holmium vanadate (I4₁/amd) by DFT (r2SCAN) => hole effective mass in the ab plane 3.5 m₀, hole effective mass along [001] 6.8 m₀
zircon-type hafnium(IV) silicate by DFT (r2SCAN) => highest infrared-active longitudinal optical mode frequency 1110 cm-1
Cs₂TaOBrF₄ (I4mm) by DFT (r2SCAN) (remark: without LO-TO splitting) => highest Γ-point phonon frequency 918 cm-1
HfAl₂Ge (I4/mmm), (101) surface plane, top layer Ge, then Al by DFT (r2SCAN) => WF 4.38 eV
amorphous Si₀.₆₈Al₀.₃₂O₁.₀₈N₀.₅₁ by a learned potential => mass density 2.694 g/cm3, number of atoms per unit volume 80.526 atoms/nm³, ⟨CN_cation⟩ 4.072
LaCu4P2 (R-3m) by DFT (r2SCAN) => perceptual lightness L* 74, CIE a* 0.00, b* (CIELAB color) 5, C* value in CIELAB color space 5
Si₁₀GeC (Cm) by hybrid DFT (HSE06) => mixing energy relative to Si₅C and Si₅Ge in the P3m1 structure -1.169 meV/atom
β-Ga2O3 (C2/m), S on O's site next to interstitial Li by DFT (r2SCAN) (remark: S_O–Li_i(+5) may not be converged) => transition level ε(3+/5+) measured from the VBM -0.06 eV